| Crystal | Space group | Case | Theory | Remark | Result |
|---|---|---|---|---|---|
| MgIn₄As₄Se | R3m | - | PET-OMAD-S+D3(BJ) (machine-learned potential) | - | ΔE_f -0.30 eV atom⁻¹ |
| olivine LiCdPO₄ | - | - | r2SCAN shifted to the HSE06 gap | - | refractive index n_a at 589 nm 1.70; index of refraction for b-polarized light (589 nm) 1.69; index of refraction along c at a wavelength of 589 nm 1.69 |
| orthorhombic LuCrO₃ | - | temperature: 300 | r2SCAN+U | - | four-phonon scattering fraction for heat-carrying modes at 300 K from the Boltzmann transport equation with r2SCAN+U 10.8 %; phonon mean free path at 50% cumulative lattice thermal conductivity at 300 K (BTE, r2SCAN+U) 87.7 nm |
| ordered NaMgP₀.₅Sb₀.₅ | P4mm | - | PET-MAD-S 1.6 (machine-learned potential) | - | ΔE_f -0.70 eV atom⁻¹ |
| amorphous antimony-selenium (47 at.% Sb and 53 at.% Se) | - | - | r2SCAN+rVV10 | a learned potential made the glass | density ρ 5.342 g cm⁻³; elastic modulus (E) 22.165 GPa; CN_avg 2.586; average bond length 2.682 angstrom; energy of formation ΔE_f -0.148 eV atom⁻¹ |
| WFeSi | F-43m | temperature: 300 | r2SCAN+rVV10 | - | maximum directional lattice thermal conductivity at 300 K from the Boltzmann transport equation with r2SCAN 40.68 W/m-K; isotopically pure average lattice thermal conductivity at 300 K (r2SCAN, BTE) 41.90 W/m-K; 4-phonon to total scattering rate ratio for heat-carrying modes (phonon BTE, r2SCAN, 300 K) 1.5 %; mean free path above which phonons carry half of the heat at 300 K (Boltzmann transport, r²SCAN) 163.3 nm; κ_lat along the a axis at 300 K from the phonon Boltzmann equation in r2SCAN 40.68 W/m-K; component of the lattice thermal conductivity tensor along b at 300 K (DFT-r2SCAN, BTE) 40.68 W/m-K |
| Zr₂Ta₃Rh | P6₃/mmc | - | r²SCAN | - | ε_1 at 633 nm -4.8; imaginary part of the dielectric function at 633 nm 31 |
| Ag₃Sb | Pmmn | - | r²SCAN | - | compression modulus 84 GPa |